crystal  symmetry  functional  V_zz(N) [×10²¹ V/m²]  (V_xx − V_yy)/V_zz at the N site  N NQCC (absolute value) [MHz]  position of the highest-frequency peak in the nitrogen NQR spectrum [MHz]
C13H6F5N  P-1  r2SCAN+rVV10  -9.83  0.32  4.86  4.04